## permingeatite (Cu$_{3}$SbSe$_{4}$)
derived from r²SCAN and from the RPA on the volume (on r²SCAN's orbitals) results
shrinkage by the RPA: 0.9 %